Computed values

## K<sub>4</sub>Na<sub>2</sub>TeO<sub>6</sub> (#14)
DFT (r2SCAN) results
vibrational entropy at 50 K: 29 J/(mol K)
vibrational entropy at 100 K: 98 J/(mol K)
vibrational entropy at 200 K: 229 J/(mol K)
vibrational entropy at 298 K: 330 J/(mol K)
vibrational entropy at 600 K: 536 J/(mol K)
vibrational entropy at 1000 K: 697 J/(mol K)

## LaAu<sub>2</sub>GaAl (#129)
DFT (r2SCAN) results
energy above the convex hull: 0.0 meV/atom
cohesive energy per atom: 4.25 eV per atom
density of states at the Fermi energy: 0.53 per eV per atom
bare linear specific-heat coefficient γ<sub>b</sub>: 6.25 mJ/(mol K²)
density: 10.05 g cm⁻³
spin-orbit-corrected formation energy per atom: -0.833 eV per atom

## ordered InSb<sub>0.5</sub>As<sub>0.5</sub> (#122)
r2SCAN+rVV10 results
C<sub>V</sub>,m at 50 K: 20.8 J/(mol K)
C<sub>V</sub>,m at 100 K: 36.2 J/(mol K)
C<sub>V</sub>,m at 200 K: 45.6 J/(mol K)
C<sub>V</sub>,m at 298 K: 47.8 J/(mol K)
C<sub>V</sub>,m at 600 K: 49.4 J/(mol K)
C<sub>V</sub>,m at 1000 K: 49.8 J/(mol K)

## Zr<sub>3</sub>Co<sub>39</sub>Ga<sub>38</sub> (#83)
a learned potential, harmonic, at constant volume, without any electrons' part, on a structure that the potential relaxed and DFT didn't results
lattice specific heat C<sub>v</sub> at 298 K (harmonic phonons, ML potential): 1864 J/(mol K)

## AuRhSnSe<sub>3</sub> (#63)
DFT (r2SCAN) results
energy above the convex hull: 90 meV/atom
cohesive energy per atom: 3.63 eV per atom
density of states at the Fermi energy: 0.37 per eV per atom
bare linear specific-heat coefficient γ<sub>b</sub>: 5.28 mJ/(mol K²)
density: 7.89 g cm⁻³
spin-orbit-corrected formation energy per atom: -0.342 eV per atom

## Sc<sub>2</sub>Mn<sub>17</sub>C<sub>3</sub> (#1)
DFT (r2SCAN) results
energy above the convex hull: 80 meV/atom
cohesive energy per atom: 3.96 eV per atom
density of states at the Fermi energy: 0.59 per eV per atom
bare linear specific-heat coefficient γ<sub>b</sub>: 30.6 mJ/(mol K²)
density: 6.04 g cm⁻³

## Mg<sub>3</sub>FeO<sub>6</sub> (#148)
r2SCAN+U results
energy above the convex hull: 186 meV/atom
density of states at the Fermi energy: 0.56 per eV per atom
bare linear specific-heat coefficient γ<sub>b</sub>: 13.3 mJ/(mol K²)
density: 3.64 g cm⁻³

## CoGa2Al6 (P-62m)
PBEsol+DMFT results
Sommerfeld coefficient γ: 6.291 mJ/(mol K²)

## SrLaIn<sub>2</sub> (#123)
DFT (r2SCAN) results
energy above the convex hull: 31 meV/atom
cohesive energy per atom: 3.21 eV per atom
density of states at the Fermi energy: 0.60 per eV per atom
bare linear specific-heat coefficient γ<sub>b</sub>: 5.68 mJ/(mol K²)
density: 5.90 g cm⁻³

## Nb<sub>6</sub>PtGe (#200)
DFT (r2SCAN) results
energy above the convex hull: 63 meV/atom
cohesive energy per atom: 6.39 eV per atom
density of states at the Fermi energy: 1.21 per eV per atom
bare linear specific-heat coefficient γ<sub>b</sub>: 22.80 mJ/(mol K²)
density: 9.97 g cm⁻³
spin-orbit-corrected formation energy per atom: -0.379 eV per atom

## Ti3Co5 (Im-3m)
a learned potential, harmonic, on a structure that the potential relaxed and DFT didn't results
edge ratio ν<sub>high</sub>/ν<sub>low</sub> of the lowest-lying vibrational band gap predicted by an ML potential (1 for a gapless spectrum): 1
zero-point energy from a machine-learned potential: 34.8 meV/atom
vibrational entropy at 298 K by a learned potential: 244.0 J/(mol K)

## LuPuSe2 (R-3m)
DFT (r2SCAN) results
energy above the convex hull: 0.0 meV/atom
cohesive energy per atom: 5.06 eV per atom
density of states at the Fermi energy: 0.89 per eV per atom
bare linear specific-heat coefficient γ<sub>b</sub>: 8.36 mJ/(mol K²)
density: 10.01 g cm⁻³
spin-orbit-corrected formation energy per atom: -1.857 eV per atom